Calculated properties

Calculations on a Hf_{Ba} center in BaHfN2 (space group P4/nmm) with r2SCAN with HSE06 band edges (remark: further charges may be stable) yield a ZPL for capture of a valence-band hole (initial charge state +1) of 2.00 eV, a dFC (hole capture, initial charge state +1) of 0.81 eV, an average vibrational quantum for hole capture by a center of charge +1 of 43 meV, a luminescence peak if a centre of charge +1 captures a hole radiatively of 1.18 eV and a free-to-bound emission linewidth at 300 K (hole capture in charge state +1) of 0.53 eV. Calculations on an As_{F} center in SrZnAsF (space group P4/nmm) with r2SCAN with HSE06 band edges yield a full width at half maximum of the emission band at 300 K for electron capture at charge +1 of 0.34 eV. With r²SCAN, we obtain for Sr2YbTaO6 (space group P21/c) a 2p-projected electron count per O site in the occupied bands of 5.1 and a mean energy of the filled oxygen 2p states measured from the valence band edge of -2.33 eV. With r2SCAN+U shifted to the HSE06 gap, we obtain for RbCoF4 (space group P-1) a static index of refraction (electronic only) of 1.52, an electronic contribution to the dielectric constant of 2.30, a refractive index at 589 nm of 1.54, a double refraction at long wavelengths of 0.089, an optical birefringence at 589 nm of 0.102 and an Abbe number of 32.